Calculated properties

Q: What does r²SCAN give for Ba3WO6 [Fm-3m]?
A: The incompressibility is 106 GPa.